First-principles data

With DFT-r2SCAN, we obtain for Lu3LaO6 in Cm, #8 a volume of the conventional unit cell (Z = 2) of 275.8 Å³.